Calculated properties

According to r2SCAN with HSE06 band edges, a Pb interstitial in pre-perovskite PbTiO3 (I4/m) (remark: further charges may be stable) has a unpaired electrons (charge +2) of 0.00, a unpaired electrons (charge +1) of 1 and a unpaired electrons (charge 0) of 0.00.

At the r2SCAN with HSE06 band edges level, F incorporated on the O sublattice in CsY(SeO4)2 (P-3m1) (Wyckoff position 2d (1/3, 2/3, 0.09)) (remark: The perfect crystal gains by a distortion that a defect or a carrier set off in another calculation, so it is probably unstable at 0 K, and these numbers are for the undistorted form) shows a unpaired electrons (charge +1) of 0.00, a unpaired electrons (charge 0) of 1 and a unpaired electrons (charge -1) of 0.00.

At the r2SCAN with HSE06 band edges level, La incorporated on the Hg sublattice in HgBeSe2 (I-42d) (remark: further charges may be stable) shows a unpaired electrons (charge +1) of 0.00 and a unpaired electrons (charge 0) of 1.

According to r2SCAN with HSE06 band edges, B incorporated on the Si sublattice in α-Si3N4 (on the 6c site with fractional coordinates (0.09, 0.83, 0.29)) has a unpaired electrons (charge +1) of 2, a unpaired electrons (charge 0) of 1 and a unpaired electrons (charge -1) of 0.00.

According to r2SCAN with HSE06 band edges, a B-site vacancy in CaB4S7 (Pmn2_1) (Wyck. 4b, frac. coords. 0.25 0.17 0.39) (remark: further charges may be stable) has a unpaired electrons (charge +3) of 0.00, a unpaired electrons (charge +2) of 1, a unpaired electrons (charge +1) of 0.00, a unpaired electrons (charge -1) of 0.00, a unpaired electrons (charge -2) of 1 and a unpaired electrons (charge -3) of 0.00.

According to r2SCAN with HSE06 band edges, Ni on Mg's site in spinel Y2MgS4 (Fd-3m) has a unpaired electrons (charge +1) of 3, a unpaired electrons (charge 0) of 2 and a unpaired electrons (charge -1) of 1.

At the r2SCAN+rVV10 with HSE06 band edges level, a H interstitial in SnS2 (R-3m) (remark: further charges may be stable) shows a unpaired electrons (charge +1) of 0.00 and a unpaired electrons (charge 0) of 1.

According to r2SCAN with HSE06 band edges, O incorporated on the As sublattice in SrGa2As2 (P2/m) (Wyckoff 2n, x = 0.26, y = 0.5, z = 0.53) (remark: further charges may be stable) has a unpaired electrons (charge +1) of 0.00, a unpaired electrons (charge 0) of 1, a unpaired electrons (charge -1) of 0.00 and a unpaired electrons (charge -3) of 0.00.

At the r2SCAN+rVV10 with HSE06 band edges level, an O-on-N antisite defect in C12H16CaK2N12O16 (C2/m) (4g site at (0, 0.15, 0)) shows a unpaired electrons (charge +1) of 0.00, a unpaired electrons (charge -1) of 0.00 and a unpaired electrons (charge -2) of 1.

According to r2SCAN with HSE06 band edges, O incorporated on the Sb sublattice in half-Heusler ScPtSb has a unpaired electrons (charge -1) of 0.00, a unpaired electrons (charge -2) of 1 and a unpaired electrons (charge -3) of 2.

At the r2SCAN with HSE06 band edges level, a Sr-site vacancy in palmierite-type Sr3(PO4)2 (on the 6c site with fractional coordinates (0, 0, 0.21)) (remark: further charges may be stable) shows a unpaired electrons (charge -1) of 1 and a unpaired electrons (charge -2) of 0.00.

According to r2SCAN+rVV10 with HSE06 band edges, Li incorporated on the Mg sublattice in Mg3Te2Se (Cc) (on the 4a site, fractional coordinates 0, 0.07, 0) (remark: further charges may be stable) has a unpaired electrons (charge 0) of 1 and a unpaired electrons (charge -1) of 0.00.

According to r2SCAN with HSE06 band edges, Cl on O's site in ZnC2O4 (P21/c) (site 4e at 0.2 0.2 0.82) has a unpaired electrons (charge +1) of 0.00, a unpaired electrons (charge 0) of 1 and a unpaired electrons (charge -1) of 0.00.

At the r2SCAN with HSE06 band edges level, Co incorporated on the Hf sublattice in Ca6HfO8 (Fm-3m) (remark: further charges may be stable) shows a unpaired electrons (charge +2) of 3, a unpaired electrons (charge +1) of 2, a unpaired electrons (charge 0) of 1, a unpaired electrons (charge -1) of 0.00, a unpaired electrons (charge -2) of 3 and a unpaired electrons (charge -3) of 2.

According to r2SCAN with HSE06 band edges, N on O's site in YVO4 (I41/amd) (remark: further charges may be stable) has a unpaired electrons (charge +3) of 0.00, a unpaired electrons (charge +2) of 1, a unpaired electrons (charge 0) of 1 and a unpaired electrons (charge -1) of 0.00.

At the r2SCAN+rVV10 with HSE06 band edges level, N on Te's site in CuIn3P2Te2 (P-4m2) (remark: further charges may be stable) shows a unpaired electrons (charge 0) of 1 and a unpaired electrons (charge -1) of 0.00.

At the r2SCAN with HSE06 band edges level, W on Sr's site in scheelite SrWO4 (I41/a) shows a unpaired electrons (charge +4) of 0.00, a unpaired electrons (charge +3) of 1, a unpaired electrons (charge +2) of 2, a unpaired electrons (charge +1) of 3, a unpaired electrons (charge 0) of 0.00 and a unpaired electrons (charge -1) of 1.

According to r2SCAN with HSE06 band edges, an O interstitial in olivine Mg2GeO4 has a unpaired electrons (charge +2) of 0.00, a unpaired electrons (charge +1) of 1, a unpaired electrons (charge 0) of 0.00 and a unpaired electrons (charge -2) of 0.00.

At the r2SCAN with HSE06 band edges level, Li incorporated on the Mg sublattice in Ag2MgGeO4 (I-4) (remark: further charges may be stable) shows a unpaired electrons (charge 0) of 1 and a unpaired electrons (charge -1) of 0.00.

At the r2SCAN+rVV10 with HSE06 band edges level, a Zn-site vacancy in ZnIn2TeSe3 (P1) shows a unpaired electrons (charge 0) of 0.00, a unpaired electrons (charge -1) of 1 and a unpaired electrons (charge -2) of 0.00.

At the r2SCAN with HSE06 band edges level, an O-site vacancy in alpha-La2W2O9 (atomic position 2i: 0.18, 0.53, 0.9) (remark: further charges may be stable) shows a unpaired electrons (charge +2) of 0.00, a unpaired electrons (charge +1) of 1 and a unpaired electrons (charge 0) of 0.00.

At the r2SCAN with HSE06 band edges level, a Br interstitial in RbSbBrF3 (P-1) shows a unpaired electrons (charge +1) of 0.00, a unpaired electrons (charge 0) of 1 and a unpaired electrons (charge -1) of 0.00.

At the r2SCAN with HSE06 band edges level, an O interstitial in RbMoO3(IO3) (Pna2_1) shows a unpaired electrons (charge +2) of 2, a unpaired electrons (charge +1) of 1, a unpaired electrons (charge 0) of 0.00 and a unpaired electrons (charge -2) of 0.00.

At the r2SCAN with HSE06 band edges level, N incorporated on the O sublattice in Nd(SO4)(OH) (P2_1/c) (4e (0.2, 0.07, 0.95)) shows a unpaired electrons (charge +3) of 0.00, a unpaired electrons (charge +2) of 1, a unpaired electrons (charge +1) of 0.00, a unpaired electrons (charge 0) of 1 and a unpaired electrons (charge -1) of 0.00.

At the r2SCAN with HSE06 band edges level, a S-on-As antisite defect in Ag3AsS4 (Pmn2_1) shows a unpaired electrons (charge +1) of 0.00, a unpaired electrons (charge 0) of 1 and a unpaired electrons (charge -1) of 0.00.

According to r2SCAN with HSE06 band edges, interstitial Ge in pseudowollastonite-type BaGeO3 (C2/c) (remark: further charges may be stable) has a unpaired electrons (charge +4) of 0.00, a unpaired electrons (charge +2) of 0.00, a unpaired electrons (charge +1) of 1, a unpaired electrons (charge 0) of 0.00 and a unpaired electrons (charge -3) of 1.

At the r2SCAN with HSE06 band edges level, Sb incorporated on the Sn sublattice in La2SnS5 (Pbam) shows a unpaired electrons (charge +1) of 0.00, a unpaired electrons (charge 0) of 1 and a unpaired electrons (charge -1) of 0.00.

According to r2SCAN with HSE06 band edges, Fe incorporated on the vanadium sublattice in palmierite-type Ba3V2O8 (remark: further charges may be stable) has a unpaired electrons (charge +1) of 2, a unpaired electrons (charge 0) of 3, a unpaired electrons (charge -1) of 4 and a unpaired electrons (charge -2) of 5.

According to r2SCAN with HSE06 band edges, Al incorporated on the C sublattice in 15R-SiC (on the 3a site, fractional coordinates 0, 0, 0.05) has a unpaired electrons (charge +2) of 3 and a unpaired electrons (charge +1) of 2.

At the r2SCAN with HSE06 band edges level, C incorporated on the O sublattice in orthorhombic-I ZrO2 (Pbca) (on the 8c site with fractional coordinates (0.0, 0.02, 0.74)) shows a unpaired electrons (charge +4) of 0.00, a unpaired electrons (charge +3) of 1, a unpaired electrons (charge +2) of 0.00, a unpaired electrons (charge 0) of 0.00, a unpaired electrons (charge -1) of 1 and a unpaired electrons (charge -2) of 0.00.

At the r2SCAN with HSE06 band edges level, Al incorporated on the Mg sublattice in B1 MgSe shows a unpaired electrons (charge +1) of 0.00 and a unpaired electrons (charge 0) of 1.

At the r2SCAN with HSE06 band edges level, Ca incorporated on the Rb sublattice in RbIO4 (I4_1/a) (remark: further charges may be stable) shows a unpaired electrons (charge +1) of 0.00 and a unpaired electrons (charge 0) of 1.